Crystal  Space group  Functional  Frohlich parameter (hole)  Fröhlich α for electrons
zinc-blende CdSe  F-43m  r²SCAN  0.98  0.37